Simulation summary

monoclinic NiPtTe₁₀ [C2/m] by PBEsol+DMFT → Sommerfeld coefficient γ 14.16 mJ/(mol K²)
trigonal C₂TaTi₃ [P-3m1] by PBEsol+DMFT → Sommerfeld coefficient γ 14.286 mJ/(mol K²)
monoclinic CoNa₄O₆Te [P2/c] by r2SCAN+U → isochoric heat capacity CV at T = 50 K 30 J/(mol K), isochoric heat capacity CV at T = 100 K 97 J/(mol K), isochoric heat capacity CV at T = 200 K 193 J/(mol K), isochoric heat capacity CV at T = 298 K 239 J/(mol K), isochoric heat capacity CV at T = 600 K 282 J/(mol K), isochoric heat capacity CV at T = 1000 K 293 J/(mol K)
CaZrSi2O7 [C2] by r2SCAN → phonon contribution to the entropy (T = 100 K) 40 J/(mol K), phonon contribution to the entropy (T = 200 K) 111 J/(mol K), phonon contribution to the entropy (T = 298 K) 177 J/(mol K), phonon contribution to the entropy (T = 600 K) 328 J/(mol K), phonon contribution to the entropy (T = 1000 K) 456 J/(mol K)
hexagonal Al₃Ni₂Tm [P6/mmm] by r2SCAN+DMFT at 600 K with a fixed double counting (remark: 4f levels left out) → magnetic-ion share of the DMFT DOS at the gap edge where that share is smaller (0 if gapless or if a wide band sets the gap) 0.00 %, electronic heat capacity coefficient by DMFT 5.22 mJ/(mol K²)
glassy La₂₃.₄Si₁₄.₃Al₂O₄₇.₇N₁₂.₇ by r2SCAN+rVV10 (remark: a learned potential made the glass) → S_vib at room temperature 2.51 k_B per atom, zero-point vibrational energy (ZPVE) 73.1 meV per atom
monoclinic AuF₆Zn [P2₁/c] by r2SCAN → isochoric heat capacity CV at T = 50 K 40.8 J/(mol K), isochoric heat capacity CV at T = 100 K 92.0 J/(mol K), isochoric heat capacity CV at T = 200 K 146.4 J/(mol K), isochoric heat capacity CV at T = 298 K 170.4 J/(mol K), isochoric heat capacity CV at T = 600 K 191.2 J/(mol K), isochoric heat capacity CV at T = 1000 K 196.0 J/(mol K)
orthorhombic Dy₃GaO₆ [Cmc2₁] by a learned potential, harmonic, at constant volume, without any electrons' part, on a structure that the potential relaxed and DFT didn't → harmonic phonon heat capacity at 298 K calculated with a machine-learned potential 199 J/(mol K)
cubic AuCuHfIn [F-43m] by r2SCAN → frequency of the lowest Γ-point optical mode (negative values denote imaginary frequencies) 103.3 cm-1, linear CTE α_avg (300 K) 12.56 ×10⁻⁶ K⁻¹, overall Grueneisen parameter (T = 300 K) 2.311, constant-pressure heat capacity at room temperature 100.80 J/(mol K), entropy at 298.15 K 180.08 J/(mol K)
Hf4Pd7Ga6 [Im-3m] by r2SCAN → E above hull 55 meV per atom, cohesive energy 4.87 eV per atom, DOS(EF) 0.48 per eV per atom, band-structure Sommerfeld coefficient γ_band 19.2 mJ/(mol K²), calculated density 11.21 g/cm3, energy of formation including the spin-orbit interaction -0.678 eV per atom
orthorhombic LaPtSi₂ [Cmcm] by r2SCAN → isochoric heat capacity CV at T = 50 K 26.4 J/(mol K), isochoric heat capacity CV at T = 100 K 56.8 J/(mol K), isochoric heat capacity CV at T = 200 K 83.2 J/(mol K), isochoric heat capacity CV at T = 298 K 91.6 J/(mol K), isochoric heat capacity CV at T = 600 K 97.6 J/(mol K), isochoric heat capacity CV at T = 1000 K 98.8 J/(mol K)
hexagonal DyPdZn [P-62m] by r2SCAN → E above hull 12 meV per atom, DOS(EF) 0.69 per eV per atom, band-structure Sommerfeld coefficient γ_band 4.86 mJ/(mol K²), calculated density 9.60 g/cm3
Ni₁₃In₉ with 4 of 13 Ni atoms replaced by Au and 3 of 9 In atoms by Sb by r2SCAN → excess volume relative to the pure elements -13.90 %, ΔHf -0.1136 eV/atom, signed distance to the convex hull of competing phases (negative if stable) 0.0887 eV/atom
filled skutterudite As₁₂Fe₄Sr by r2SCAN → E above hull 7 meV per atom, cohesive energy 3.49 eV per atom, DOS(EF) 0.10 per eV per atom, band-structure Sommerfeld coefficient γ_band 3.9 mJ/(mol K²), calculated density 6.92 g/cm3 [measured: Sommerfeld coefficient = 58 mJ/(mol K²) (filled skutterudite)]
1T-palladium diselenide (PdSe2) by PBEsol+DMFT → Sommerfeld coefficient γ 3.279 mJ/(mol K²)
orthorhombic Ag₂SSe₂Sn [Cmc2₁] by r2SCAN+rVV10 → phonon contribution to the entropy (T = 50 K) 63.0 J/(mol K), phonon contribution to the entropy (T = 100 K) 124.2 J/(mol K), phonon contribution to the entropy (T = 200 K) 210.0 J/(mol K), phonon contribution to the entropy (T = 298 K) 265.8 J/(mol K), phonon contribution to the entropy (T = 600 K) 367.8 J/(mol K), phonon contribution to the entropy (T = 1000 K) 443.4 J/(mol K)
monoclinic AlGe₂La₂ [C2/c] by r2SCAN → E above hull 58 meV per atom, cohesive energy 4.64 eV per atom, DOS(EF) 0.49 per eV per atom, band-structure Sommerfeld coefficient γ_band 5.75 mJ/(mol K²), calculated density 6.08 g/cm3
Ti4FeAu [P4/mmm] by PBEsol+DMFT → Sommerfeld coefficient γ 9.108 mJ/(mol K²)
monoclinic AuBa₂Ge [P2₁/m] by r2SCAN → E above hull 74 meV per atom, cohesive energy 3.52 eV per atom, DOS(EF) 0.62 per eV per atom, band-structure Sommerfeld coefficient γ_band 5.88 mJ/(mol K²), calculated density 6.68 g/cm3, energy of formation including the spin-orbit interaction -0.684 eV per atom
tetragonal PdRh₂Zn₄ [I4/mmm] by r2SCAN → E above hull 32 meV per atom, cohesive energy 3.45 eV per atom, DOS(EF) 0.15 per eV per atom, band-structure Sommerfeld coefficient γ_band 2.38 mJ/(mol K²), calculated density 9.16 g/cm3
monoclinic Mn₂V₉ [C2/m] by r2SCAN → E above hull 16 meV per atom, cohesive energy 4.47 eV per atom, DOS(EF) 1.04 per eV per atom, band-structure Sommerfeld coefficient γ_band 27.1 mJ/(mol K²), calculated density 6.81 g/cm3
NiZn8 [I4/mmm] by PBEsol+DMFT → Sommerfeld coefficient γ 6.219 mJ/(mol K²)
MgGeO3 [Pbca] by r2SCAN → phonon contribution to the entropy (T = 50 K) 3.0 J/(mol K), phonon contribution to the entropy (T = 100 K) 15.0 J/(mol K), phonon contribution to the entropy (T = 200 K) 49.0 J/(mol K), phonon contribution to the entropy (T = 298 K) 80.5 J/(mol K), phonon contribution to the entropy (T = 600 K) 152.0 J/(mol K), phonon contribution to the entropy (T = 1000 K) 212.0 J/(mol K) [measured: MgGeO3 (phase not stated): standard entropy = 70.5 J/(mol K) (298 K)]
tetragonal Cs₂F₆KMn [I4/mmm] by r2SCAN+U → phonon contribution to the entropy (T = 50 K) 50 J/(mol K), phonon contribution to the entropy (T = 100 K) 129 J/(mol K), phonon contribution to the entropy (T = 200 K) 251 J/(mol K), phonon contribution to the entropy (T = 298 K) 337 J/(mol K), phonon contribution to the entropy (T = 600 K) 502 J/(mol K), phonon contribution to the entropy (T = 1000 K) 627 J/(mol K)
trigonal SeSr₃Te₂ [P-3m1] by r2SCAN → frequency of the lowest Γ-point optical mode (negative values denote imaginary frequencies) 66.05 cm-1, linear CTE α_avg (300 K) 14.68 ×10⁻⁶ K⁻¹, linear thermal expansion coefficient perpendicular to the c axis at room temperature 15.00 ×10⁻⁶ K⁻¹, linear expansion coefficient α∥c at room temperature 14.05 ×10⁻⁶ K⁻¹, overall Grueneisen parameter (T = 300 K) 1.454, constant-pressure heat capacity at room temperature 149.28 J/(mol K)
tetragonal Ca₂GaIr₂Si [P4mm] by r2SCAN → E above hull 22 meV per atom, cohesive energy 5.12 eV per atom, DOS(EF) 0.44 per eV per atom, band-structure Sommerfeld coefficient γ_band 6.24 mJ/(mol K²), calculated density 7.64 g/cm3, energy of formation including the spin-orbit interaction -0.778 eV per atom
orthorhombic CuRh₂Si₃Y₂ [Amm2] by r2SCAN → E above hull 0.0 meV per atom, cohesive energy 5.65 eV per atom, DOS(EF) 0.37 per eV per atom, band-structure Sommerfeld coefficient γ_band 7.04 mJ/(mol K²), calculated density 6.44 g/cm3
tetragonal Ga₄Ir₃Y₂Zn [P-4m2] by r2SCAN → E above hull 80 meV per atom, cohesive energy 4.96 eV per atom, DOS(EF) 0.48 per eV per atom, band-structure Sommerfeld coefficient γ_band 11.3 mJ/(mol K²), calculated density 10.22 g/cm3, energy of formation including the spin-orbit interaction -0.704 eV per atom
tetragonal NbO₄Sr₂ [I4/mmm] by r2SCAN → E above hull 28 meV per atom, cohesive energy 6.10 eV per atom, DOS(EF) 0.24 per eV per atom, band-structure Sommerfeld coefficient γ_band 3.92 mJ/(mol K²), calculated density 5.40 g/cm3
tetragonal Au₁₂Ca [I4/mmm] by r2SCAN → E above hull 30 meV per atom, cohesive energy 3.50 eV per atom, DOS(EF) 0.23 per eV per atom, band-structure Sommerfeld coefficient γ_band 7.2 mJ/(mol K²), calculated density 15.99 g/cm3, energy of formation including the spin-orbit interaction -0.180 eV per atom
cubic FeLa₄Mg [F-43m] by r2SCAN → E above hull 89 meV per atom, cohesive energy 3.64 eV per atom, DOS(EF) 1.10 per eV per atom, band-structure Sommerfeld coefficient γ_band 15.54 mJ/(mol K²), calculated density 5.69 g/cm3
Ba2GaMoO6 [I4/mmm] by r2SCAN+U → isochoric heat capacity CV at T = 50 K 33 J/(mol K), isochoric heat capacity CV at T = 100 K 94 J/(mol K), isochoric heat capacity CV at T = 200 K 171 J/(mol K), isochoric heat capacity CV at T = 298 K 205 J/(mol K), isochoric heat capacity CV at T = 600 K 236 J/(mol K), isochoric heat capacity CV at T = 1000 K 244 J/(mol K)